DFT-r2SCAN gives CaMn4Ga8 in I4/mmm, tetragonal a net moment of 0.00 μB/formula unit. DFT-r2SCAN predicts that V9Cr3B8 in P2/m, monoclinic has a net moment per formula unit of 0.36 μB. DFT-r2SCAN predicts that Mg3Hg2In in Pmma, orthorhombic has a magnetic moment of 0.00 μB per formula unit. r2SCAN+rVV10 predicts that RhVO4 in I4_1md, tetragonal has a magnetic moment of 0.00 μB/formula unit.